DFT results

Within r2SCAN with spin–orbit coupling, tetragonal Sr₄Bi₂O (space group I4mm) (remark: The undoped crystal's own electrons and holes change the coefficient by 10 μV/K or more up to 10¹⁸ per cm³ at 900 K, and the second set's often at heavier doping and lower temperature too. Those values hang on the gap, and on giving electrons and holes the same relaxation time. r2SCAN usually makes a gap too narrow. HSE06 gives these bands a gap of 0.88 eV) is found to have an intrinsic thermopower at 600 K with a scattering rate proportional to the density of states of -279 μV/K and an intrinsic thermopower at 900 K with a scattering rate proportional to the density of states of -205 μV/K.

Within HSE06 with spin–orbit coupling, hexagonal YN (space group P6₃/mmc) is found to have an intrinsic thermopower at 900 K with a scattering rate proportional to the density of states of 26 μV/K.

monoclinic FeGeS (space group P2₁/c) was studied in r2SCAN with spin–orbit coupling (remark: The undoped crystal's own electrons and holes change the coefficient by 10 μV/K or more up to 10¹⁹ per cm³ at 600 K and up to 10²⁰ at 900 K, and the second set's often at heavier doping and lower temperature too. Those values, of which some even have their sign reversed, hang on the gap, and on giving electrons and holes the same relaxation time. r2SCAN usually makes a gap too narrow), where its intrinsic thermopower at room temperature with a scattering rate proportional to the density of states equals -782 μV/K, its intrinsic thermopower at 600 K with a scattering rate proportional to the density of states equals -422 μV/K and its intrinsic thermopower at 900 K with a scattering rate proportional to the density of states equals -288 μV/K.

orthorhombic BaAg₂TiS₄ (space group I222) was studied in HSE06 with spin–orbit coupling, where its intrinsic thermopower at 900 K with a scattering rate proportional to the density of states equals 714 μV/K.